Simulation summary

r2SCAN meta-GGA run on FePd3 in R-3m, #166 finished: absorption of a small sphere in water (400 to 700 nm) = 15 μm²/μm³, absorption of a small sphere in water (700 to 1350 nm) = 3.7 μm²/μm³
r2SCAN meta-GGA run on LaAg2Sn in P63/mmc, #194 finished: absorption of a small sphere in water (400 to 700 nm) = 15 μm²/μm³, absorption of a small sphere in water (700 to 1350 nm) = 7.6 μm²/μm³
r2SCAN+U run on CuRhO3 in Cmmm, #65 finished: absorption of a small sphere in water (400 to 700 nm) = 15 μm²/μm³, absorption of a small sphere in water (700 to 1350 nm) = 9.0 μm²/μm³
r2SCAN meta-GGA run on Ca2ScInO in P4/mmm finished: absorption of a small sphere in water (400 to 700 nm) = 21 μm²/μm³, absorption of a small sphere in water (700 to 1350 nm) = 4.9 μm²/μm³
r2SCAN meta-GGA run on Mg2Ir3Sn in Cmmm, #65 finished: absorption of a small sphere in water (400 to 700 nm) = 17 μm²/μm³, absorption of a small sphere in water (700 to 1350 nm) = 7.1 μm²/μm³
r2SCAN meta-GGA run on La2Pd4Zn3 in Cmce finished: absorption of a small sphere in water (400 to 700 nm) = 17 μm²/μm³, absorption of a small sphere in water (700 to 1350 nm) = 5.9 μm²/μm³